First-principles data

With DFT (r2SCAN), we obtain for Cu1 In1 O6 Te1 (P4<sub>2</sub>nm) a site-averaged Cu spin moment (incl. induced contributions) of 1.92 Bohr magnetons. With DFT (r2SCAN), we obtain for Ba1 Co4 La1 P4 (P4/mmm) a site-averaged Co spin moment (incl. induced contributions) of 0.74 Bohr magnetons. Calculations on Co1 Si1 Tm1 (Pnma) with DFT (r2SCAN) (remark: The state that began with all its spins parallel has moments of quite other sizes, and lies 23 meV per spin above this order in r2SCAN, which is far less than in the model. So its spins don't follow the model, and none of these values can be relied on) yield a site-averaged Co spin moment (incl. induced contributions) of 0.66 Bohr magnetons. With r2SCAN+U, we obtain for C2 Eu1 Mg1 O6 (R-3) a site-averaged Eu spin moment (incl. induced contributions) of 7 Bohr magnetons. With r2SCAN+U+rVV10, we obtain for KCdTiCl6 (C2/c) a site-averaged Ti spin moment (incl. induced contributions) of 1 Bohr magnetons. With r2SCAN+U+rVV10, we obtain for Ni1 O4 S1 (P2<sub>1</sub>/m) a site-averaged Ni spin moment (incl. induced contributions) of 2 Bohr magnetons. Calculations on Rh2 Sc1 Sn1 (Fm-3m) with DFT (r2SCAN) yield a site-averaged Rh spin moment (incl. induced contributions) of 0.36 Bohr magnetons. Calculations on Br6 Os1 Tl1 (C2/c) with r2SCAN+rVV10 yield a site-averaged Os spin moment (incl. induced contributions) of 3 Bohr magnetons. With r2SCAN+U, we obtain for Fe1 O4 Sn1 Zn1 (P4<sub>1</sub>22) a site-averaged Fe spin moment (incl. induced contributions) of 4 Bohr magnetons. With DFT (r2SCAN), we obtain for Bi1 Mn1 Na1 (P4/nmm) a site-averaged Mn spin moment (incl. induced contributions) of 4.63 Bohr magnetons. Calculations on Ag1 F5 V1 (C2/c) with r2SCAN+U yield a site-averaged V spin moment (incl. induced contributions) of 1 Bohr magnetons. With DFT (r2SCAN), we obtain for Ca9 Fe2 N8 (C2/m) (remark: With all its spins parallel, the crystal lies 60 meV per spin above this order in r2SCAN, which is far more than in the model. So its spins don't follow the model, and none of these values can be relied on) a site-averaged Fe spin moment (incl. induced contributions) of 2.3 Bohr magnetons. Calculations on F6 Ni1 Pb1 Rb2 (Fm-3m) with r2SCAN+U yield a site-averaged Ni spin moment (incl. induced contributions) of 2 Bohr magnetons. With r2SCAN+U, we obtain for Dy1 H3 Ni1 O7 S1 (Pnma) a site-averaged Ni spin moment (incl. induced contributions) of 2 Bohr magnetons. With DFT (r2SCAN), we obtain for FeRuSb4 (P2/m) (remark: With all its spins parallel, the crystal lies 41 meV per spin above this order in r2SCAN, which is far less than in the model. So its spins don't follow the model, and none of these values can be relied on) a site-averaged Fe spin moment (incl. induced contributions) of 1.07 Bohr magnetons. With DFT (r2SCAN), we obtain for Ac1 Ca2 O6 Ru1 (Pc) a site-averaged Ru spin moment (incl. induced contributions) of 3 Bohr magnetons. Calculations on Co1 Sn1 Zn1 (Cmcm) with DFT (r2SCAN) yield a site-averaged Co spin moment (incl. induced contributions) of 0.72 Bohr magnetons. Calculations on Ba3 La1 Nb2 O9 (P-3m1) with DFT (r2SCAN) yield a site-averaged Nb spin moment (incl. induced contributions) of 0.12 Bohr magnetons. Calculations on goethite (FeO(OH)) (Pnma) with r2SCAN+U yield a site-averaged Fe spin moment (incl. induced contributions) of 5 Bohr magnetons. Calculations on Al2 Cr1 Ga1 S6 (C2/c) with DFT (r2SCAN) yield a site-averaged Cr spin moment (incl. induced contributions) of 3 Bohr magnetons.